langasite-type Ga5La3GeO14
functional: DFT (r2SCAN)
remark: has imaginary modes; without LO-TO splitting
highest-frequency Γ mode without LO–TO splitting: 772 cm^-1

ordered Ti2Mo0.5W0.5C2 (Pm, no. 6), (001) plane strained biaxially by -1.5%
functional: hybrid DFT (HSE06)
volume: 11.2 Å³ per atom

La3InS6 (Cmc21)
functional: r²SCAN and r²SCAN+rVV10
high-frequency dielectric constant ε∞: 5.83
ionic dielectric constant: 7.37
refractive index: 2.41
double refraction: 0.079
normal-incidence reflectance below the band gap: 0.171
αe: 39.3 Å³ per formula unit

YAu3Al2 (Cmmm)
functional: DFT (r2SCAN)
second-order elastic constant C11: 194 GPa
second-order elastic constant C12: 77.3 GPa
second-order elastic constant C13: 77.7 GPa
second-order elastic constant C22: 192 GPa
second-order elastic constant C23: 102 GPa
second-order elastic constant C33: 224 GPa

Ga2Sc5Te (Fmmm, no. 69)
functional: r²SCAN-L
N(E) within ~0.4 eV of EF: 1.165 states/eV per atom

AgPt3Ba2Sb4 (P-4m2, no. 115)
functional: r²SCAN+rVV10
lightness (L*): 68
a* (CIELAB colour): 3
CIELAB yellow-blue coordinate b*: -2
chroma (C*ab): 4

Hg2F5 (P-1, no. 2)
functional: DFT (r2SCAN)
volume: 14.0 Å³ per atom

C4H3BF2LiNO4 (Pnma, no. 62)
functional: r²SCAN+rVV10
second-order elastic constant C44: 11.9 GPa
second-order elastic constant C55: 3.2 GPa
second-order elastic constant C66: 6.1 GPa

Zn2Si2As3P (C2), As vacancy, site 4c at 0.25 0.76 0.26, in the growth that favours it most
functional: r²SCAN with HSE06 band edges
energy of formation for net charge +1 with the electron chemical potential at the VBM: 1.84 eV
energy of formation for net charge 0 with the electron chemical potential at the VBM: 2.49 eV
energy of formation for net charge -1 with the electron chemical potential at the VBM: 3.26 eV
energy of formation for net charge -2 with the electron chemical potential at the VBM: 4.70 eV
energy of formation for net charge -3 with the electron chemical potential at the VBM: 6.54 eV

Nb5Si3/Ge (111) stack
functional: DFT (r2SCAN)
energy per unit interface area: 1.18 J/m²

BaPb2V6O18 (C2)
functional: DFT-PBEsol
direction-averaged optical dielectric constant: 4.502
directionally averaged long-wavelength refractive index: 2.122

Ga9Ni6Co2LiAs2(010) slab (P2/m, no. 10), nonmagnetic calculation
functional: DFT-PBEsol
γ_surf: 1.11 J/m²

Pd2La4N (C2/m, no. 12)
functional: DFT (r2SCAN)
second-order elastic constant C46: -2.4 GPa

ordered RuI1.5Cl1.5 (Pm, no. 6)
functional: r²SCAN+rVV10
dNN(Ru–Cl): 2.33 Å
dNN(Ru–I): 2.65 Å

Zn2Pd2MgBa (P-3m1, no. 164)
functional: DFT (r2SCAN)
N(E) within ~0.2 eV of EF: 0.410 states/eV per atom

AlCo2U2 (P4/mbm, no. 127)
functional: DFT (r2SCAN)
bulk modulus B: 109 GPa

ordered Cs2TeSe1.5S0.5(112) slab (P1, no. 1)
functional: r²SCAN+rVV10
γ_surf: 0.31 J/m²

BiCaO2I (I4mm, no. 107)
functional: SOGGA11
lowest ω_opt(Γ) (< 0 if imaginary): 44.70 cm^-1

Cu2ZnSiS4 (Pc)
functional: r²SCAN shifted to the HSE06 gap
long-wavelength index of refraction: 2.49
high-frequency dielectric constant ε∞: 6.20
n(589 nm): 2.62
birefringence Δn at long wavelengths: 0.037
birefringence at a wavelength of 589 nm: 0.042
Abbe coefficient: 15

Au2Ag3Ge (Imma, no. 74)
functional: DFT (r2SCAN)
bare conduction-electron plasma energy Ep: 5.52 eV
smallest principal Drude plasma energy ħω_p: 4.57 eV
Q_LSP (−ε′/ε″) at 633 nm: 0.54
total solar absorptance of an opaque surface: 32 %
luminous transmittance of a 10 nm thick film: 26 %
spectral width of the indefinite-permittivity range: 0.00 eV

Ga8Co3Cr (P4/mmm, no. 123)
functional: DFT (r2SCAN)
remark: the magnetic order is undecided
maximum local moment m_max: 2.76 μ_B
μ0M: 0.25 T
magnitude of the spin polarization at the Fermi level: 3 %
energy gain of the FM state over the most stable alternative spin configuration: 0.3 meV per magnetic atom

ordered In0.6Ga0.4P(100) slab (I-4m2, no. 119), 4.0 Å thin film
functional: hybrid DFT (HSE06)
calculated minimum direct band gap: 2.234 eV

Cs2KSc3Te6 (C2/m)
functional: DFT-PBEsol
remark: doubtful
εs: 16.8

A15 AuZr3(211) slab (Pm-3n, no. 223), terminated by Zr over ZrAu
functional: DFT (r2SCAN)
work function: 3.62 eV

CdSrRb2P2 (P-4m2, no. 115)
functional: PET-OMAD-S (machine-learned potential)
lowest ω_opt(Γ) (< 0 if imaginary): 54.88 cm^-1

ordered CdSe0.25Te0.75 (Pc, no. 7), Te-site S (S_Te) (site 2 of 3), 1-in-12 replacement
functional: hybrid DFT (HSE06)
calculated largest energy gap near the Fermi level: 1.345 eV
calculated energy separation between the highest filled and lowest empty states: 1.345 eV

GaY3S6 (Cmc21, no. 36), S interstitial (S_i), growth conditions giving the lowest defect formation energy
functional: r²SCAN with HSE06 band edges
formation energy (EF = Eg/2): 1.26 eV

CuYBaTe3(011) slab (Cmcm, no. 63)
functional: DFT (r2SCAN)
γ_surf: 0.37 J/m²

PtIn5 (P21/m)
functional: DFT (r2SCAN)
DOS at the Fermi level: 0.39 per eV per atom

Fm-3m PbS (100) covered by Pn-3m SiC2N4 (100)
functional: r²SCAN+rVV10
shortest distance across the interface: 2.09 Å

UY2Rb2S6 (C2/m, no. 12)
functional: r²SCAN+rVV10
dNN(U–S): 2.71 Å
dNN(Y–S): 2.74 Å
dNN(Rb–S): 3.34 Å

K2CO3 (P21/c, no. 14)
functional: DFT (r2SCAN)
mean Bader effective charge QB of K: 0.87 e
mean Bader effective charge QB of C: 2.31 e
mean Bader effective charge QB of O: -1.35 e